r²SCAN+U+rVV10 run on Cl4Cs2I2V (Immm) finished: Cl 3p orbital occupancy per atom = 5.5, centroid of the occupied Cl 3p PDOS (E_VBM = 0) = -2.68 eV